We ran r2SCAN on LiGaGeSe4 [I-4, no. 82] and found that its theoretical band gap is 2.29 eV.
When PmRu2P2 [I4/mmm] is calculated with r2SCAN, the ΔHf is -1.13 eV per atom.